Crystal & Symmetry & Functional & Remark & Result \\
\hline
Y2ZnSi & C2/m & r2SCAN+D3(BJ) & - & unit cell volume (Z = 2) 171.8 Å³ \\
AgMgLi$_2$ & Fm$\bar{3}$m, no. 225 & r2SCAN & - & unit cell volume (16 atoms) 272.8 Å³ \\
ZrBrCl & C2/m, no. 12 & r2SCAN+rVV10 & - & unit cell volume (Z = 4) 289.0 Å³ \\
GeSe (germanium monoselenide) & Imm2, no. 44 & PBEsol & - & unit cell volume (Z = 6) 289.9 Å³; volume per atom 24.16 Å³ \\
PdGe (palladium monogermanide) & P4/nmm, no. 129 & PBEsol & - & unit cell volume 61.50 Å³; number of formula units Z 2 \\
M'-YTaO4 & P2/c & SevenNet-0 (machine-learned potential) & - & unit cell volume (Z = 2) 152.6 Å³ \\
Pd$_3$PtSi$_4$ & R3, no. 146 & MACE-MPA-0 (machine-learned potential) & - & unit cell volume (hexagonal axes, 24 atoms) 344.4 Å³ \\
Ga$_2$InN$_2$Sb & Imm2, no. 44 & PBEsol & - & unit cell volume 202.6 Å³; number of atoms in the cell 12 \\
Al$_3$ZnTi$_2$ & P2/m, no. 10 & HSE06 & - & unit cell volume 93.28 Å³; number of atoms in the cell 6 \\
scheelite-type erbium vanadate & - & r2SCAN & - & unit cell volume (24 atoms) 275.5 Å³ \\
LaSrNaF$_6$ & P3, no. 143 & r2SCAN & - & unit cell volume 127.1 Å³; number of atoms in the cell 9 \\
TiWAl6 & P4/mmm & r2SCAN & - & unit cell volume (Z = 1) 121.2 Å³; volume per atom 15.15 Å³ \\
GeSi2N4 & Imma & PET-MAD-S 1.6+D3(BJ) (machine-learned potential) & - & unit cell volume (28 atoms) 243.0 Å³ \\
SrCN$_2$ (strontium carbodiimide) & R$\bar{3}$m, no. 166 & PBEsol & - & unit cell volume (hexagonal axes, 12 atoms) 122.2 Å³; volume per atom 10.18 Å³ \\
Ge$_3$Si$_{13}$ & Cm, no. 8 & GFN1-xTB (tight binding) & - & unit cell volume 716.7 Å³; number of formula units Z 2 \\
Ta2W3C5 & Amm2 & r2SCAN+D3(BJ) & - & unit cell volume (Z = 2) 214.5 Å³ \\
MgZn2O3 & P63mc & LDA & - & unit cell volume (Z = 2) 139.2 Å³ \\
Pt$_2$IrW & Pmmn, no. 59 & r2SCAN & - & unit cell volume 119.9 Å³; number of formula units Z 2; volume per atom 14.99 Å³ \\
RhMoZrHf & P4mm, no. 99 & r2SCAN+SOC & - & unit cell volume 71.30 Å³; number of atoms in the cell 4 \\
sulvanite Cu3NbS4 & P-43m & revTPSS & - & unit cell volume 164.1 Å³; number of atoms in the cell 8 \\
AlB2N2P & P3m1 & r2SCAN & - & unit cell volume (6 atoms) 56.53 Å³ \\
Bi$_2$Ba$_4$Te & I4/mmm, no. 139 & HSE06 & - & unit cell volume 731.1 Å³; number of formula units Z 2 \\
Ti$_3$WO$_8$ & C2/m, no. 12 & PBEsol & doubtful & unit cell volume (Z = 2) 254.6 Å³ \\
AlZnCo$_2$ & P4/mmm, no. 123 & r2SCAN & - & unit cell volume (Z = 1) 46.08 Å³ \\